## Nb [Im-3m]
GFN1-xTB (tight binding) results
volume of the unit cell: 38.10 Å³
number of atoms in the cell: 2
volume per atom: 19.05 Å³

## SnIn2CaO6 [R3, #146]
r2SCAN meta-GGA results
cell volume V (hexagonal axes, Z = 3): 390.5 Å³

## MoSeTe [P-3m1, #164]
DFT-LDA results
conventional cell volume: 130.0 Å³
number of formula units Z: 2
volume per atom: 21.67 Å³

## GaCo3Ta2 [P63/mmc, #194]
r2SCAN meta-GGA results
cell volume (Z = 2): 163.0 Å³

## CdK4Sb2 [R-3m, #166]
GGA-PBEsol results
volume of the unit cell (hexagonal axes): 902.8 Å³
number of atoms in the cell: 21
volume per atom: 42.99 Å³

## NiTiSi [P-62m, #189]
GGA-PBEsol results
unit cell volume: 115.1 Å³
number of formula units Z: 3

## In3Rh2La3 [P-62m, #189]
GGA-PBEsol results
volume of the conventional unit cell (Z = 1): 197.4 Å³

## ThCs2Br2Cl3I [Fmm2, #42]
r2SCAN+D3(BJ) results
conventional cell volume (36 atoms): 1389 Å³
volume per atom: 38.59 Å³